First-principles data

According to vdW-DF-C09, Mg4Sc5Ni (space group P4/mmm) has an enthalpy of formation of -0.11 eV/atom.

According to HSE06, Ge on P's site in Sr3P4 (space group Fdd2) (site 16b at 0.08 0.5 1.0) has a charge-state transition level (+1/0) referenced to the VBM of 0.30 eV, a charge-state transition level (+1/0) under the CBM of 1.19 eV, a charge-state transition level (0/-1) referenced to the VBM of 0.76 eV and a charge-state transition level (0/-1) under the CBM of 0.74 eV.

At the r2SCAN level, Pt2PdSi (space group Cmcm) shows a first-neighbor distance r(Pt–Si) of 2.45 Å and a first-neighbor distance r(Pd–Si) of 2.59 Å.

At the r2SCAN level, Cd2HgTe3 (space group Cmc21) shows a volume per atom of 35.4 A^3/atom.

According to r2SCAN, Zr2Fe3Co (space group R-3m) has a C_abs/V of a small sphere in water (400–700 nm) of 12 μm²/μm³ and a C_abs/V of a small sphere in water (700–1350 nm) of 3.6 μm²/μm³.

According to HSE06, C26H24N2O6 (space group P-1) has a calculated bandgap of 2.70 eV.

According to r2SCAN, FeNi2Au (space group I4/mmm) has an absolute value of the spin moment μS at the Fe site (SOC included) of 3.25 μB, an absolute value of the spin moment μS at the Ni site (SOC included) of 0.68 μB and a total spin mag. moment incl. SO coupling of 4.41 μB per formula unit.

At the r2SCAN level, Hf5TiIn6 (space group Immm) shows a Ti-site Vzz of 3.31 ×10²¹ V/m², an EFG asymmetry parameter η at the Ti site of 0.20, a magnitude of the Ti quadrupole coupling constant of 19.8 MHz and a position of the highest-frequency peak in the titanium NQR spectrum of 4.22 MHz.